Cu2MgSiSe4 (I-42m) / r2SCAN, Reuss's bound at 300 K / Reuss bulk modulus K_R at 300 K (r2SCAN): 63.7 GPa
NiSn(BO3)2 (R-3) / r2SCAN, Reuss's bound at 300 K / Reuss bulk modulus K_R at 300 K (r2SCAN): 163.1 GPa